First-principles data

crystal  symmetry  method  result
Ti2LiCl6  P-31m, trigonal  rev-vdW-DF2  unit cell volume (Z = 1) 186.5 Å³; volume per atom 20.72 Å³
Na3AsS4  P-42_1c, tetragonal  DFT (PBEsol)  unit cell volume 342.7 Å³; number of formula units Z 2
W3P  I-4, tetragonal  DFT (r2SCAN)  unit cell volume 467.8 Å³; number of atoms in the cell 32; volume per atom 14.62 Å³
BNH2  P3m1, trigonal  r2SCAN+D4  unit cell volume (Z = 1) 24.36 Å³; volume per atom 6.090 Å³
Cd2CaP2  C2/m, monoclinic  DFT-LDA  unit cell volume 208.9 Å³; number of formula units Z 2; volume per atom 20.89 Å³
MoLuO4Cl  P-1, triclinic  CHGNet 0.3.0 (machine-learned potential)  unit cell volume (Z = 2) 241.6 Å³; volume per atom 17.26 Å³
rock-salt ScAs  Fm-3m, cubic  SevenNet-0 (machine-learned potential)  unit cell volume (Z = 4) 165.8 Å³
NiCo4  Immm, orthorhombic  EAM (force field)  unit cell volume (Z = 2) 111.1 Å³; volume per atom 11.11 Å³